First-principles data

Calculations on Ti4Ru5Zn [P4/mmm] with r2SCAN yield a phonon energy below which half of the resistivity at 77 K lies of 17 meV.
Calculations on hexagonal Sn3ZnSr2 [P6_3/mmc, hexagonal] with PBEsol with spin–orbit coupling yield a phonon energy below which half of the resistivity at 77 K lies of 6.7 meV.
Calculations on tetragonal ZnPd5S [P4/mmm, tetragonal] with r2SCAN yield a phonon energy below which half of the resistivity at 77 K lies of 9.2 meV.
With r2SCAN, we obtain for orthorhombic AgMgCa [Pnma, orthorhombic] a phonon energy below which half of the resistivity at 77 K lies of 9.4 meV.